orthorhombic Ca₂Ga₂O₅(110) contacted by α-Ta(110)
functional: r2SCAN+rVV10 with HSE06 band edges
remark: this method failed a lab check: a barrier's change between two metals on one substrate
n-type barrier height: 0.377 eV
p-type barrier height: 3.63 eV

RhGa on AlGaN2(000-1)
functional: r2SCAN with HSE06 band edges
remark: this method failed its lab check
n-type barrier height: 2.11 eV
p-type barrier height: 2.07 eV

Al on GaAs(110)
functional: r2SCAN with HSE06 band edges
remark: this method failed a lab check: a barrier's change between two contacts on one III–V crystal; this method failed a lab check: a barrier's change between two nitrides or other such compounds on Si or Ge
n-type barrier height: 0.63 eV
p-type barrier height: 0.60 eV
measured: Al on GaAs: Schottky barrier for electrons = 0.8 eV (n-type), Schottky barrier for holes = 0.61 eV (single crystal, (100) face, 8e+16 carriers per cm³, p-type, clean oxide-free interface, image force corrected, I-V)

ML PdSe₂/Ti(0001) interface
functional: r2SCAN+rVV10 with HSE06 band edges
remark: the sheet didn't stay whole; this method failed a lab check: a barrier's change between two contacts, against spectra
n-type barrier height: 1.079 eV
p-type barrier height: 1.166 eV

hexagonal MoS₂(0001) contacted by cubic LaRu₂(111)
functional: r2SCAN+rVV10 with HSE06 band edges
remark: this method failed a lab check: a barrier's change between two metals on one substrate
n-type barrier height: 0.411 eV
p-type barrier height: 1.04 eV

cubic CaO(100) contacted by trigonal Ag₂F(011̄1)
functional: r2SCAN+rVV10 with HSE06 band edges
remark: this method failed a lab check: a barrier's change between two metals on one substrate
n-type barrier height: 3.25 eV
p-type barrier height: 2.06 eV

film of Rh(001) on polar orthorhombic hafnia-structured HfO₂(110)
functional: r2SCAN+rVV10 with HSE06 band edges
n-type barrier height: 3.14 eV

NiSi/Si(110) Schottky junction, with segregated Pt
functional: r2SCAN with HSE06 band edges
remark: this method failed its lab check
n-type barrier height: 0.54 eV
p-type barrier height: 0.58 eV

Hf₂Nb₂O₉/4H-SiC heterojunction
functional: r2SCAN with hybrid band edges
remark: a learned potential made the glass; this method failed a lab check: barrier for electrons
CBM of Hf₂Nb₂O₉ relative to 4H-SiC: 0.10 eV

IrTe2 on ZnSe(001)
functional: r2SCAN with HSE06 band edges
remark: this method failed its lab check
n-type barrier height: 1.55 eV

S impurity on a mixed (Ge,Si) site at the interface between C49-TiSi₂(010) and Si₀.₅Ge₀.₅(001), 1.62×10¹⁴ atoms/cm²
functional: HSE06
remark: a nearly equal site gives another shift; a lone dopant may differ; an idealized interface; the same calculation in r2SCAN failed its lab check
barrier height for electrons (Φ_B,n): 0.51 eV
p-type Schottky barrier height: 0.42 eV

Pbam Ru5Si3(010) on Fm-3m SrO(100)
functional: r2SCAN+rVV10 with HSE06 band edges
remark: this method failed a lab check: a barrier's change between two metals on one substrate
n-type barrier height: 2.03 eV
p-type barrier height: 2.75 eV

ZrC/AlGaAs₂(001) Schottky junction
functional: r2SCAN with HSE06 band edges
remark: this method failed a lab check: a barrier's change between two contacts on one III–V crystal; this method failed a lab check: a barrier's change between two nitrides or other such compounds on Si or Ge
n-type barrier height: 0.57 eV
p-type barrier height: 1.17 eV

Al₀.₆Nd₀.₄O₁.₀₉N₀.₂₇/GaN heterojunction
functional: r2SCAN with hybrid band edges
remark: a learned potential made the glass; this method failed a lab check: barrier for electrons; 4f levels left out
CBM of Al₀.₆Nd₀.₄O₁.₀₉N₀.₂₇ relative to GaN: 1.69 eV

monolayer WSi2N4 on Ag(110)
functional: r2SCAN+rVV10 with HSE06 band edges
remark: this method failed a lab check: a barrier's change between two contacts, against spectra
n-type barrier height: 0.525 eV
p-type barrier height: 2.169 eV

Pd(001) on SrSnO3(001) (orthorhombic perovskite structure)
functional: r2SCAN+rVV10 with HSE06 band edges
n-type barrier height: 0.78 eV